First-principles data

Compound  Symmetry  System  observed  Functional  Result
Na3Lu4AuO8  No. 166  -  -  r²SCAN  density 8.31 g/cm^3; energy above the convex hull of competing phases 25 meV atom⁻¹; cohesive energy (E_coh) 5.81 eV atom⁻¹
LaThTaO6  P321  -  -  r²SCAN  density 8.13 g/cm^3; energy above the convex hull of competing phases 45 meV atom⁻¹; cohesive energy (E_coh) 7.57 eV atom⁻¹
AgIrF6  No. 132  -  -  r²SCAN  density 6.17 g/cm^3; energy above the convex hull of competing phases 12 meV atom⁻¹; cohesive energy (E_coh) 3.50 eV atom⁻¹
RhGe3P3  No. 160  -  -  r²SCAN  density 5.37 g/cm^3; cohesive energy (E_coh) 4.11 eV atom⁻¹
Mo3CrCo2B4  C2  -  -  r²SCAN  density 8.46 g/cm^3; energy above the convex hull of competing phases 36 meV atom⁻¹; cohesive energy (E_coh) 5.85 eV atom⁻¹; electronic density of states at the Fermi level N(EF) 0.52 per eV per atom
Ni12Al8Si4H  No. 1  no spin  -  r²SCAN  density 6.22 g/cm^3; cohesive energy (E_coh) 4.75 eV atom⁻¹; electronic density of states at the Fermi level N(EF) 0.278 per eV per atom
RbCr2F6  Imma  -  -  r2SCAN+U  density 3.61 g/cm^3
YB3O6  Ibam  -  -  r²SCAN  density 3.69 g/cm^3; energy above the convex hull of competing phases 0 meV atom⁻¹; cohesive energy (E_coh) 6.94 eV atom⁻¹
SrAg5  No. 191  -  density 8.16 g/cm³ (hexagonal)  GGA-PBE  density 7.77 g/cm^3; energy above the convex hull of competing phases -32 meV atom⁻¹; cohesive energy (E_coh) 2.57 eV atom⁻¹; electronic density of states at the Fermi level N(EF) 0.39 per eV per atom
BaCrSi2O6  No. 139  -  -  r2SCAN+rVV10  density 4.06 g/cm^3; energy above the convex hull of competing phases 12 meV atom⁻¹; cohesive energy (E_coh) 6.24 eV atom⁻¹
Ba3C2Te2  P-3m1  -  -  r²SCAN  density 4.68 g/cm^3; cohesive energy (E_coh) 4.90 eV atom⁻¹
HfAs  No. 194  -  -  GGA-PBEsol  density 10.70 g/cm^3; electronic density of states at the Fermi level N(EF) 0.54 per eV per atom
YRh4B  No. 191  -  -  r²SCAN  density 9.43 g/cm^3; energy above the convex hull of competing phases 119 meV atom⁻¹; cohesive energy (E_coh) 5.92 eV atom⁻¹; electronic density of states at the Fermi level N(EF) 0.85 per eV per atom
VCrPtGa  No. 216  -  -  r²SCAN  density 10.87 g/cm^3; cohesive energy (E_coh) 4.49 eV atom⁻¹; electronic density of states at the Fermi level N(EF) 0.47 per eV per atom
HfFeH6  F-43m  -  -  r²SCAN  density 6.86 g/cm^3; energy above the convex hull of competing phases -95 meV atom⁻¹; cohesive energy (E_coh) 3.43 eV atom⁻¹
Cs2CrCl6  No. 139  -  -  r2SCAN+U+rVV10  density 3.43 g/cm^3; energy above the convex hull of competing phases 56 meV atom⁻¹
NaScO2  No. 141  -  -  r²SCAN  density 3.68 g/cm^3; energy above the convex hull of competing phases 78 meV atom⁻¹; cohesive energy (E_coh) 5.73 eV atom⁻¹
(Br2)(NH3)2  No. 166  -  -  vdW-DF2  density 2.34 g/cm^3
Sr3LaP3  No. 5  -  -  r²SCAN  density 4.19 g/cm^3; energy above the convex hull of competing phases 7 meV atom⁻¹; cohesive energy (E_coh) 4.22 eV atom⁻¹
Tl3Cu3Ta2S8  No. 5  -  -  r²SCAN  density 5.87 g/cm^3; energy above the convex hull of competing phases -8 meV atom⁻¹; cohesive energy (E_coh) 4.38 eV atom⁻¹
Heusler HoPd2Sn  -  -  -  r²SCAN  density 10.85 g/cm^3; energy above the convex hull of competing phases 11 meV atom⁻¹; electronic density of states at the Fermi level N(EF) 0.45 per eV per atom
AgHgAuS2  No. 4  -  -  r²SCAN  density 8.61 g/cm^3; cohesive energy (E_coh) 2.68 eV atom⁻¹
HfMo2  Fd-3m  -  HfMo2 (phase not stated): density 11.5 g/cm³ (approximate)  r²SCAN  density 11.43 g/cm^3; energy above the convex hull of competing phases -117 meV atom⁻¹; cohesive energy (E_coh) 6.04 eV atom⁻¹; electronic density of states at the Fermi level N(EF) 0.47 per eV per atom
Ca3Mg4Si4  No. 8  -  -  r²SCAN  density 2.25 g/cm^3; cohesive energy (E_coh) 3.27 eV atom⁻¹
AgVO3  Pnma  -  AgVO3 (orthorhombic): density 5200 kg/m³, or 5.2 g/cm³  r2SCAN+U  density 4.75 g/cm^3; energy above the convex hull of competing phases 9 meV atom⁻¹
Ti2Ta4ZnGe  No. 123  -  -  r²SCAN  density 11.93 g/cm^3; energy above the convex hull of competing phases 103 meV atom⁻¹; cohesive energy (E_coh) 6.02 eV atom⁻¹; electronic density of states at the Fermi level N(EF) 0.72 per eV per atom
Mg4Rh3PtGa  Amm2  -  -  r²SCAN  density 8.11 g/cm^3; energy above the convex hull of competing phases 20 meV atom⁻¹; cohesive energy (E_coh) 4.18 eV atom⁻¹; electronic density of states at the Fermi level N(EF) 0.23 per eV per atom
ordered Sn0.2Ge0.8Te  No. 11  -  -  r2SCAN+rVV10  density 6.17 g/cm^3; cohesive energy (E_coh) 3.29 eV atom⁻¹
NaAuSb  P63mc  -  -  r2SCAN+rVV10  density 8.51 g/cm^3; energy above the convex hull of competing phases 58 meV atom⁻¹; cohesive energy (E_coh) 2.92 eV atom⁻¹; electronic density of states at the Fermi level N(EF) 0.45 per eV per atom
KLaTc2O6  No. 65  -  -  r²SCAN  density 6.28 g/cm^3; energy above the convex hull of competing phases -67 meV atom⁻¹; cohesive energy (E_coh) 5.76 eV atom⁻¹
Y(NH2)3 (yttrium amide)  No. 176  -  -  r2SCAN+D3  density 2.02 g/cm^3; energy above the convex hull of competing phases 24 meV atom⁻¹
CsRbPtAs2  No. 87  -  -  r²SCAN  density 5.32 g/cm^3; energy above the convex hull of competing phases 78 meV atom⁻¹; cohesive energy (E_coh) 3.14 eV atom⁻¹